Simulation summary

Formula	Space group	observed	Theory	Remark	Result
a-In–Se–S (16 at.% In, 73 at.% Se and 11 at.% S)	-	-	r²SCAN+rVV10	a learned potential made the glass	harmonic cV at 100 K 0.224 J g⁻¹ K⁻¹; harmonic cV at 150 K 0.263 J g⁻¹ K⁻¹; harmonic cV at 200 K 0.282 J g⁻¹ K⁻¹; harmonic cV at 250 K 0.292 J g⁻¹ K⁻¹; harmonic cV at 300 K 0.298 J g⁻¹ K⁻¹; harmonic cV at 400 K 0.305 J g⁻¹ K⁻¹
silver subfluoride (Ag₂F)	P3̄m1, #164	density = 8.57 g/cm³	r²SCAN	-	volumetric mass density 8.77 g/cc; ΔE vs. competing phases -35 meV/atom; cohesive energy 3.05 eV atom⁻¹; N(EF) 0.11 per eV per atom
bcc W	-	longitudinal speed of sound = 5174 m/s, transverse speed of sound = 2.88 km/s, Debye temperature = 405 K	EAM (force field)	-	vL (polycrystal) 5.193 km/s; transverse acoustic velocity vT in polycrystalline form 2.869 km/s; θD^el 378.9 K
Ba2 Sr1 Te3	Immm, #71	-	r²SCAN+rVV10	-	calculated Eg 1.94 eV
Ga2CuAgO4	P-6m2	-	MACE-MPA-0 (machine-learned potential)	without LO-TO splitting	highest phonon wavenumber at q = 0 (without LO–TO splitting) 660 1/cm
junction between CaZrO₃ and BaTiO₃ (substrate: KTaO₃(001))	-	-	a dielectric-dependent hybrid + spin-orbit coupling	this method failed a lab check: barrier for electrons	conduction band lineup (second layer measured from the first layer) -2.164 eV
Fe17 Th2	R3̄m, #166	-	r²SCAN	-	mean Th Bader volume 21.3 Å^3; mean Fe Bader volume 13.3 Å^3
Ir1 V11	Immm, #71	-	r²SCAN	-	real dielectric function ε1(633 nm) 0.80; imaginary relative permittivity (2nk) at 633 nm 27